Compound	Symmetry	Method	Result
Pt2 Sn1 Sr5	I4/mcm, #140	r²SCAN	bare conduction-electron plasma energy Ep 1.83 eV; smallest principal value of unscreened ħω_p 1.77 eV; lowest bulk plasmon energy 9.61 eV; solar absorptance of an opaque sample 53 %; fraction of daylight transmitted by a 10-nm-thick film 35 %; width of the hyperbolic frequency range 0.00 eV
Ca3 Pd2 Rh1	Cmmm, #65	r²SCAN	bare conduction-electron plasma energy Ep 4.21 eV; smallest principal value of unscreened ħω_p 3.93 eV; lowest bulk plasmon energy 9.98 eV; −Re(ε)/Im(ε) at a wavelength of 633 nm 1.0; solar absorptance of an opaque sample 32 %; fraction of daylight transmitted by a 10-nm-thick film 43 %
Rh2AuSn	Fm-3m	r²SCAN	bare conduction-electron plasma energy Ep 4.82 eV; lowest bulk plasmon energy 16.75 eV; −Re(ε)/Im(ε) at a wavelength of 633 nm 0.27; solar absorptance of an opaque sample 43 %; fraction of daylight transmitted by a 10-nm-thick film 30 %; avg. Im ε_inter for λ from 800 to 2500 nm 30
Ac1 H1 Ru1 Si1	P4/nmm, #129	r²SCAN	bare conduction-electron plasma energy Ep 2.51 eV; smallest principal value of unscreened ħω_p 2.38 eV; lowest bulk plasmon energy 13.84 eV; solar absorptance of an opaque sample 57 %; fraction of daylight transmitted by a 10-nm-thick film 36 %; width of the hyperbolic frequency range 0.00 eV
Al8 Co4 Mg1	I4/mmm, #139	r²SCAN	bare conduction-electron plasma energy Ep 3.52 eV; lowest bulk plasmon energy 18.41 eV; −Re(ε)/Im(ε) at a wavelength of 633 nm 0.11; solar absorptance of an opaque sample 42 %; fraction of daylight transmitted by a 10-nm-thick film 38 %; avg. Im ε_inter for λ from 800 to 2500 nm 43
Pd12 Si1 Y4	Im-3m, #229	r²SCAN	bare conduction-electron plasma energy Ep 2.46 eV; lowest bulk plasmon energy 10.15 eV; solar absorptance of an opaque sample 45 %; fraction of daylight transmitted by a 10-nm-thick film 18 %; avg. Im ε_inter for λ from 800 to 2500 nm 31
Ca4 In1 Ir1	C2/c, #15	r²SCAN	bare conduction-electron plasma energy Ep 2.28 eV; smallest principal value of unscreened ħω_p 2.10 eV; lowest bulk plasmon energy 10.54 eV; −Re(ε)/Im(ε) at a wavelength of 633 nm 0.64; solar absorptance of an opaque sample 42 %; fraction of daylight transmitted by a 10-nm-thick film 42 %
C1 Hf4 K1 N4	R-3m, #166	r²SCAN	bare conduction-electron plasma energy Ep 3.38 eV; smallest principal value of unscreened ħω_p 0.23 eV; lowest bulk plasmon energy 1.22 eV; interband absorption edge 1.29 eV; optical transparency window width ΔE above the plasmon 0.06 eV; solar absorptance of an opaque sample 64 %